intermetallic CaMg4Cu (Pmma)
functional: DFT (r2SCAN)
Fermi-level density of states: 0.41 per eV per atom

intermetallic Y2NiSn4 (Amm2)
functional: DFT (r2SCAN)
bulk resistivity times mean free path along the axis where the product is largest: 35.4 ×10⁻¹⁶ Ω m²